Q: What does DFT-r2SCAN give for TaVIrPt (Pmmm)?
A: The electronic density of states at the Fermi level N(EF) is 0.51 per eV per atom.

Task: estimate the DFT-r2SCAN result for tetragonal strontium gold aluminum germanide (Sr2Au4Al3Ge) (No. 115).
Answer: unscreened Drude plasma frequency ħω_p 4.80 eV, smallest eigenvalue of the unscreened plasma frequency tensor 1.99 eV, lowest plasmon frequency 12.03 eV, −ε1/ε2 at 633 nm 1.1, solar absorptance of an opaque sample 29 % and luminous transmittance of a 10 nm thick film 31 %

Q: What does DFT-r2SCAN give for rhombohedral Mg-Pt-Ag-Au compound Mg4Pt2AgAu (No. 166)?
A: The atomic volume is 16.5 Å³/atom.

Q: What does DFT-r2SCAN give for hexagonal Zr-Ag-Sn compound ZrAgSn (No. 186)?
A: The σ_abs/V for a small spherical nanoparticle in water at λ = 400–700 nm is 13 μm²/μm³ and the σ_abs/V for a small spherical nanoparticle in water at λ = 700–1350 nm is 4.9 μm²/μm³.

Q: What does DFT-PBEsol give for tetragonal W-Ga-Al compound WGaAl2 (No. 139) (remark: doubtful: the cell is unstable against strain in DFT)?
A: The single-crystal elastic constant C11 is 171.4 GPa, the single-crystal elastic constant C12 is 203.1 GPa, the single-crystal elastic constant C13 is 93.26 GPa, the single-crystal elastic constant C33 is 284.6 GPa and the single-crystal elastic constant C44 is 86.24 GPa.

Task: estimate the r²SCAN+SOC result for orthorhombic hafnium zirconium nitride (HfZr2N4) (No. 63) (remark: The undoped crystal's own electrons and holes change the coefficient by 10 μV/K or more up to 10¹⁸ per cm³ at 300 K, up to 10¹⁹ at 600 K and up to 10²⁰ at 900 K, and the second set's often at heavier doping and lower temperature too. Those values, of which some even have their sign reversed, hang on the gap, and on giving electrons and holes the same relaxation time. r2SCAN usually makes a gap too narrow. HSE06 gives these bands a gap of 0.71 eV).
Answer: S_undoped(300 K) -171 μV K⁻¹, S_undoped(600 K) -82 μV K⁻¹ and S_undoped(900 K) -53 μV K⁻¹

Task: estimate the DFT-r2SCAN result for monoclinic potassium thorium bromide (K2ThBr8) (No. 12).
Answer: r²SCAN bandgap excluding SOC 2.32 eV

Task: estimate the DFT-r2SCAN result for HfThI8 (I-4m2).
Answer: atomic volume 39.2 Å³/atom

Q: What does r²SCAN+rVV10 give for orthorhombic F2 Rb5 S4 Ta1 (No. 38)?
A: The electron DOS mass mde is 2.6 m₀, the effective density of states for electrons at T = 300 K is 1e+20 cm^-3, the energy distance from the lowest conduction band to the next is 0.01 eV, the effective mass of a hole (m*h) is 6.9 m₀, the hole density-of-states effective mass is 8.4 m₀ and the 300 K effective density of valence-band states NV is 6.2e+20 cm^-3.

Q: What does DFT-r2SCAN give for orthorhombic Cr-Rh-Ir compound Cr4RhIr3 (No. 51)?
A: The number of 3d electrons per chromium atom in filled states is 5.0, the mean energy of the filled chromium 3d states measured from the Fermi level is -2.09 eV, the number of 4d electrons per rhodium atom in filled states is 8.3, the mean energy of the filled rhodium 4d states measured from the Fermi level is -2.96 eV, the number of 5d electrons per iridium atom in filled states is 7.9 and the mean energy of the filled iridium 5d states measured from the Fermi level is -3.30 eV.

Task: estimate the DFT-r2SCAN result for La2Sn2O7 (P21/c).
Answer: atomic volume 17.3 Å³/atom

Task: estimate the DFT-r2SCAN result for hexagonal Sc-Fe-Sn compound ScFe6Sn6 (No. 191).
Answer: average Bader charge of Sc 1.45 e, average Bader charge of Fe 0.01 e and average Bader charge of Sn -0.25 e

Task: estimate the DFT-r2SCAN result for ZrNiGe half-Heusler (remark: signs depend on the cell's orientation).
Answer: r41^ion -0.52 pm/V

Q: What does r²SCAN+U give for monoclinic Ce1 Cl1 H2 O2 (No. 11)?
A: The spacing between the uppermost valence band and the next one of like spin is 0.00 eV and the splitting between the highest spin-up and highest spin-down valence states is 2.48 eV.

Q: What does DFT-r2SCAN give for tetragonal Hf-Ga compound Hf2Ga (No. 140)?
A: The a-axis resistivity at 300 K is 57 micro-ohm cm and the electrical resistivity along the c axis at 300 K is 22 micro-ohm cm.

Q: What does r²SCAN+rVV10 shifted to the HSE06 gap give for K3AgNp2S6 (C2/m)?
A: The refractive index at 589 nm normal to the ab plane is 2.26, the index of refraction along b at a wavelength of 589 nm is 2.69 and the refractive index na at 589 nm is 3.12.